First-principles data

1. MoSSe (P3m1, trigonal): PBE+D3(BJ) unit cell volume 221.5 Å³, number of formula units Z 4, volume per atom 18.46 Å³
2. HgMn8Ta3 (Cm, monoclinic): DFT-PBE unit cell volume 319.0 Å³, number of formula units Z 2
3. ZnCuZrSc (P4/nmm, tetragonal): DFT-PBEsol unit cell volume (8 atoms) 138.2 Å³
4. CuGe3Si (P-3m1, trigonal): SCAN unit cell volume (Z = 4) 392.8 Å³